{"compound": "tetragonal AuPd3Ca2Si4", "space_group": "P-4m2", "method": "r2SCAN", "magnetic moment per formula unit [μB]": 0.00}
{"compound": "hexagonal HfN", "space_group": "P63/mmc", "method": "r2SCAN+rVV10", "magnetic moment per formula unit [μB]": 0.00}
{"compound": "orthorhombic TmTe3", "space_group": "Cmcm", "method": "PBE", "remark": "4f moments left out", "total magnetic moment [μB per formula unit]": 0.00}
{"compound": "ZrFeCoP2", "space_group": "I-4m2", "method": "r2SCAN", "magnetic moment [μB per formula unit]": 0.00}
{"compound": "monoclinic RuNaRb2Br6", "space_group": "C2/m", "method": "r2SCAN+rVV10", "remark": "the magnetic order is undecided", "magnetic moment [μB/formula unit]": 0.00}
{"compound": "tetragonal SnV2Zr2Si", "space_group": "P4mm", "method": "r2SCAN", "total spin moment [μB per formula unit]": 0.00}
{"compound": "orthorhombic CuNb2", "space_group": "Fmmm", "method": "r2SCAN", "net magnetic moment [μB/formula unit]": 0.00}
{"compound": "hexagonal GaLiGe", "space_group": "P63mc", "method": "r2SCAN+rVV10", "magnetic moment [μB/formula unit]": 0.00}
{"compound": "C15 W2Hf", "method": "PBE", "total magnetic moment [μB per formula unit]": 0.00}
{"compound": "monoclinic InZn2Ni8", "space_group": "C2/m", "method": "r2SCAN", "magnetic moment [μB per formula unit]": 2.49}
{"compound": "La2MnAlSe6", "space_group": "Fm-3m", "method": "AM05", "remark": "another spin order may be lower", "net magnetic moment per formula unit [μB]": 4.00}
{"compound": "cubic Co3MnSe4", "space_group": "P-43m", "method": "PBEsol", "remark": "other calculations of this phase find no net moment", "magnetic moment [μB/formula unit]": 1.89}
{"compound": "CoAl3", "space_group": "P-3m1", "method": "PBEsol", "net magnetic moment [μB/formula unit]": 0.37}
{"compound": "monoclinic TiCu2CaO4", "space_group": "C2/c", "method": "HSE06", "net magnetic moment per formula unit [μB]": 0.00}
{"compound": "cubic OsNa2Br6", "space_group": "Fm-3m", "method": "WC", "remark": "another spin order may be lower", "total spin moment [μB per formula unit]": 1.95}
{"compound": "tetragonal VCu3Se4", "space_group": "I-42m", "method": "r2SCAN", "total spin moment [μB per formula unit]": 0.00}
{"compound": "K3In4Bi4", "space_group": "Immm", "method": "r2SCAN+rVV10", "magnetic moment [μB per formula unit]": 0.00}
{"compound": "ThIrBeSi2", "space_group": "I4mm", "method": "rev-vdW-DF2", "net moment [μB per formula unit]": 0.00}
{"compound": "monoclinic Gd2SeCl4", "space_group": "C2/c", "method": "PBE+U", "magnetic moment [μB/formula unit]": 0.00}
{"compound": "hexagonal NbSnS2", "space_group": "P63/mmc", "method": "r2SCAN", "total magnetic moment per formula unit [μB]": 0.00}
{"compound": "monoclinic AuBiO2", "space_group": "C2/m", "method": "r2SCAN", "magnetic moment [μB/formula unit]": 0.00}
{"compound": "monoclinic IrRuSi2", "space_group": "P21", "method": "r2SCAN", "remark": "the magnetic order is undecided", "net magnetic moment per formula unit [μB]": 0.00}
{"compound": "MnAu8Cu2", "space_group": "C2/m", "method": "BEEF-vdW", "remark": "another spin order may be lower", "magnetic moment per formula unit [μB]": 4.16}
{"compound": "stannite SnZnAg2S4", "method": "r2SCAN", "magnetic moment [μB/formula unit]": 0.00}
{"compound": "cubic InK2IO6", "space_group": "Fm-3m", "method": "PBE", "total magnetic moment per formula unit [μB]": 0.00}
{"compound": "rhombohedral ScCsO2", "space_group": "R-3m", "method": "r2SCAN", "total spin moment [μB/formula unit]": 0.00}
{"compound": "tetragonal TaMgCsO4", "space_group": "I-4", "method": "r2SCAN", "total spin moment per formula unit [μB]": 0.00}
{"compound": "orthorhombic Sn4Mn6ScGe2", "space_group": "Amm2", "method": "r2SCAN", "magnetic moment per formula unit [μB]": 0.00}
{"compound": "rhombohedral ScInB2O6", "space_group": "R-3", "method": "r2SCAN", "total spin moment [μB/formula unit]": 0.00}
{"compound": "cubic Al2Au3CuMn2", "space_group": "Pn-3m", "method": "PBE", "total magnetic moment [μB/formula unit]": 7.62}
{"compound": "EuHCl", "space_group": "P4/nmm", "method": "r2SCAN", "net moment [μB per formula unit]": 7.00}
{"compound": "hexagonal CoZr6As2", "space_group": "P-62m", "method": "PBEsol", "net magnetic moment [μB per formula unit]": 0.00}